First-principles data

NH4CdCl3-type SnRbI3 was studied in r2SCAN and r2SCAN+rVV10, where its highest polar longitudinal frequency equals 146 cm-1.

monoclinic NpCa2K2O6 in C2/m, No. 12 was studied in r2SCAN shifted to the HSE06 gap, where its refractive index at long wavelengths equals 1.77, its electronic permittivity equals 3.12, its refractive index at 589 nm equals 1.80, its birefringence at long wavelengths equals 0.095, its birefringence at 589 nm equals 0.103 and its Abbe number equals 37.

triclinic C10H12N4O5S in P1, No. 1 was studied in r2SCAN+rVV10, where its elastic constant (C45) equals -3.2 GPa, its elastic constant (C46) equals -3.9 GPa and its elastic constant (C56) equals 4.5 GPa.

trigonal ThCaI6 in P-31c, No. 163 was studied in r2SCAN+rVV10, where its density equals 4.80 g/cm³, its energy above competing phases equals 6 meV/atom and its cohesive energy equals 3.69 eV/atom.

tetragonal WRh2O6(001) surface in P42/mnm, No. 136 (4.5 Å thick film) was studied in DFT-r2SCAN, where its surface electron affinity equals 4.8 eV.

Electrons in OsAl2 in I4/mmm was studied in HSE06 with spin–orbit coupling, where its Seebeck coefficient at 900 K (doping 1e+18 per cm³) equals -594 μV/K, its Seebeck coefficient at 900 K (doping 1e+19 per cm³) equals -556 μV/K, its Seebeck coefficient at 900 K (doping 1e+20 per cm³) equals -362 μV/K and its Seebeck coefficient at 900 K (doping 1e+21 per cm³) equals -180 μV/K.

Within r2SCAN+rVV10, orthorhombic Ga2CaTe4 in Cccm, No. 66 (600 K) is found to have a lattice thermal conductivity of 0.77 W/(m K), an isotopically pure lattice thermal conductivity of 0.77 W/(m K), a lattice thermal conductivity in 100 nm grains of 0.64 W/(m K), a lattice thermal diffusivity of 0.58 mm²/s, an isochoric heat capacity of 1.32 MJ/(m³ K) and a heat capacity weighted anharmonic linewidth percent of frequency of 5.9.

rhombohedral Zn2CeRbCl8 in R-3, No. 148 was studied in DFT-HSE06, where its calculated band gap equals 4.9 eV.

Within DFT-r2SCAN, La4ScMg in P4/mmm is found to have a colour CIELAB (L*) of 85, a colour CIELAB (a*) of 0.00, a colour CIELAB (b*) of -1 and a colour CIELAB (C*) of 1.

Within DFT-PBEsol, tetragonal Na2CsSbS4 in I-42m, No. 121 is found to have an elastic constant C33 of 24.16 GPa, an elastic constant C44 of 7.21 GPa, a highest zone-centre vibration of the computed cell of 366.9 cm⁻¹, a Poisson's ratio (Hill average) of 0.312, a longitudinal speed of sound in a polycrystal of 3.304 km/s and a transverse speed of sound in a polycrystal of 1.727 km/s.

monoclinic Ir4Ni2Fe3 in C2/m, No. 12 was studied in DFT-r2SCAN, where its electrons per atom (filled shells, Fe 3d) equals 6.6, its band centre from the Fermi level (filled shells, Fe 3d) equals -3.36 eV, its electrons per atom (filled shells, Ni 3d) equals 8.8, its band centre from the Fermi level (filled shells, Ni 3d) equals -2.15 eV, its electrons per atom (filled shells, Ir 5d) equals 8.0 and its band centre from the Fermi level (filled shells, Ir 5d) equals -3.71 eV.

PdRhO2 in R-3m was studied in DFT-r2SCAN, where its plasma frequency equals 3.37 eV, its rms Fermi velocity equals 5.99 ×10⁵ m/s, its resistivity times mean free path equals 25.9 ×10⁻¹⁶ Ω m², its lowest plasma frequency equals 0.24 eV, its highest plasma frequency equals 4.13 eV and its resistivity times mean free path along best axis equals 17.3 ×10⁻¹⁶ Ω m².

K5CuO2Te in P4/mmm was studied in DFT-PBEsol, where its elastic constant C33 equals 51.18 GPa, its elastic constant C44 equals 7.68 GPa, its Poisson's ratio (Hill average) equals 0.301, its longitudinal speed of sound in a polycrystal equals 3.810 km/s, its transverse speed of sound in a polycrystal equals 2.032 km/s and its elastic Debye temperature equals 222.1 K.

Within DFT-r2SCAN, Sr6Mg23 in Fm-3m is found to have an electrons outside the atoms per formula unit of 1.27.

Within DFT-HSE06, tetragonal UCs2O4 in I4/mmm, No. 139 is found to have a calculated band gap of 3.7 eV.

TlBaI3 in Pnma was studied in an estimate of Ce³⁺'s light (r2SCAN+U ΔSCF and a learned potential's force constants), where its estimated Stokes shift of Ce³⁺ equals 0.08 eV and its estimated width of each of Ce³⁺'s two emission bands at 300 K equals 106 meV.

monoclinic Pu2FrCl6 in C2/m, No. 12 was studied in r2SCAN+U, where its calculated band gap equals 0.3 eV.

FrK2Cu3As2 in R-3m was studied in r2SCAN+rVV10, where its distance to the next valence band equals 0.00 eV.

C2/m Ga4GeO8(20-1) on Fdd2 Sr3As4(010) was studied in r2SCAN+rVV10 with HSE06 band edges, where its valence offset (film less substrate) equals -3.93 eV and its conduction offset (film less substrate) equals -0.81 eV.

Within DFT-PBEsol, orthorhombic ordered BaSe0.25Te0.75 in Pmmm, No. 47 is found to have a hole mass (harmonic mean over directions) of 0.400 m_e, a shear modulus (Hill average) of 18.86 GPa, a Young's modulus (Hill average) of 47.69 GPa, a Poisson's ratio (Hill average) of 0.264 and a longitudinal speed of sound in a polycrystal of 3.356 km/s.

monoclinic Pd3Ca2Sr2 in C2/m, No. 12 was studied in DFT-r2SCAN, where its unscreened plasma energy of free electrons equals 3.41 eV, its least unscreened plasma energy over polarisations equals 2.72 eV, its lowest plasmon equals 6.44 eV, its plasmonic quality −ε1/ε2 at 633 nm equals 0.55, its sunlight absorbed by an opaque piece equals 44 % and its daylight through a 10 nm film equals 48 %.

rhombohedral SnAu6Ba2Si in R-3m, No. 166 was studied in DFT-r2SCAN, where its electrons per atom (filled shells, Sn 5p) equals 3.4, its band centre from the Fermi level (filled shells, Sn 5p) equals -3.32 eV, its electrons per atom (filled shells, Si 3p) equals 3.3 and its band centre from the Fermi level (filled shells, Si 3p) equals -4.41 eV.

monoclinic Y2LuLaO6 in Pm, No. 6 was studied in DFT-HSE06, where its calculated smallest direct gap equals 5.520 eV.

tetragonal ZnHfIn in I4mm, No. 107 was studied in DFT-PBEsol, where its volume equals 19 Å³/atom.

Within DFT (LDA), orthorhombic ZrHf2N in Cmmm, No. 65 is found to have a volume of 17 Å³/atom.

cubic Sn2ClF3 in P213, No. 198 was studied in DFT-r2SCAN, where its largest longitudinal e equals 0.45 C/m², its largest longitudinal d equals 21.7 pC/N, its largest shear d equals 37.5 pC/N, its size of hydrostatic d equals 0.0 pC/N, its largest longitudinal g equals 71.7 mV m/N and its largest thickness coupling k2 equals 2.0 %.

triclinic C11H11N3O2 in P-1, No. 2 was studied in r2SCAN+rVV10, where its formation energy equals 0.0 eV/atom.

VNi6Ga in P4/mmm was studied in DFT-r2SCAN, where its states at the Fermi level equals 0.19 per eV per atom.

Within DFT-r2SCAN, tetragonal GaCuCl4 in P-42c, No. 112 is found to have a gap slope with pressure of 66.8 meV/GPa, a calculated gap slope with log volume of -0.86 eV, a calculated least direct gap slope with log volume of -1.01 eV and a hydrostatic bulk modulus of 12.9 GPa.

Li_Sr in rocksalt SrO in Fm-3m, No. 225 was studied in r2SCAN with HSE06 band edges (remark: further charges may be stable), where its unpaired electrons (charge 0) equals 1 and its unpaired electrons (charge -1) equals 0.00.

monoclinic PaIn2LiSe4 in P2/m, No. 10 was studied in r2SCAN+rVV10 shifted to the HSE06 gap, where its calculated onset above band gap equals 0.81 eV, its onset of direct absorption at 10 per μm equals 2.31 eV, its direct absorption at 589 nm equals 5.4 per μm and its efficiency of an ideal solar cell 0.5 μm thick by direct absorption equals 13.4 %.

triclinic MoSiC2 in P1, No. 1 was studied in DFT (LDA), where its density of states within about 0.4 eV of the Fermi level equals 0.388 states/eV per atom.